| compound | symmetry | theory | remark | result |
|---|---|---|---|---|
| Hf2WSi2 | P4/mbm | r2SCAN+SOC | - | unit cell volume (10 atoms) 164.8 Å³ |
| Ba2CaS3 | P-3m1 | SevenNet-l3i5 (machine-learned potential) | - | unit cell volume 180.1 Å³; number of atoms in the cell 6 |
| V12Fe3Co | Pmmm | r²SCAN | - | unit cell volume (Z = 1) 198.9 Å³ |
| HgMnS2 | P3m1 | GGA-PBE | not the ground state | unit cell volume 97.63 Å³; number of formula units Z 1 |
| rock-salt HfN | Fm-3m | TM | - | unit cell volume (8 atoms) 91.55 Å³ |
| Ba3SrIn4P4 | I4mm | r²SCAN | - | unit cell volume 775.6 Å³; number of formula units Z 2 |
| TaO | R-3m | r2SCAN+SOC | - | unit cell volume (hexagonal axes, Z = 3) 65.92 Å³; volume per atom 10.99 Å³ |
| Co3RuPd2 | P4/mmm | r²SCAN | - | unit cell volume (Z = 1) 77.88 Å³ |
| NaBaSc(BO3)2 | R-3 | r²SCAN | - | unit cell volume (hexagonal axes) 824.3 Å³; number of formula units Z 6 |
| BaSb2P | C2/m | r2SCAN+rVV10 | - | unit cell volume 505.9 Å³; number of atoms in the cell 16 |
| NaLi2Rh3S6 | R-3 | AM05 | - | unit cell volume (hexagonal axes) 591.8 Å³; number of atoms in the cell 36 |
| In2GaAlSb3As | P1 | GGA-PBEsol | - | unit cell volume (8 atoms) 238.8 Å³; volume per atom 29.86 Å³ |
| ZrPd4Zn5 | P4/mmm | r²SCAN | - | unit cell volume 147.7 Å³; number of atoms in the cell 10 |
| KZn(SO4)Cl | P4/n | GGA-PBEsol | - | unit cell volume (16 atoms) 269.8 Å³ |
| Ta11W | Cmmm | r²SCAN | - | unit cell volume 428.2 Å³; number of formula units Z 2 |
| CaPdZn | Pnma | BEEF-vdW | - | unit cell volume 253.6 Å³; number of formula units Z 4; volume per atom 21.13 Å³ |
| Pm | Fm-3m | DFT-LDA | - | unit cell volume 123.0 Å³; number of atoms in the cell 4; volume per atom 30.74 Å³ |
| Cs3V5O14 | P31m | r²SCAN | - | unit cell volume (22 atoms) 382.8 Å³ |
| B2 TaMo | - | SevenNet-0 (machine-learned potential) | - | unit cell volume 33.86 Å³; number of atoms in the cell 2 |
| Ti2Co3Al | Cmmm | r²SCAN | - | unit cell volume 152.2 Å³; number of formula units Z 2; volume per atom 12.69 Å³ |
| LiMgTl2 | R-3m | r²SCAN | - | unit cell volume (hexagonal axes) 282.0 Å³; number of formula units Z 3 |
| MgInSiN3 | P61 | r²SCAN | - | unit cell volume 432.7 Å³; number of formula units Z 6 |
| SmNi2B2C | I4/mmm | GGA-PBEsol | - | unit cell volume 130.0 Å³; number of formula units Z 2; volume per atom 10.83 Å³ |
| Sr2ZrPbO6 | I4/m | GGA-PBEsol | - | unit cell volume 282.5 Å³; number of atoms in the cell 20; volume per atom 14.12 Å³ |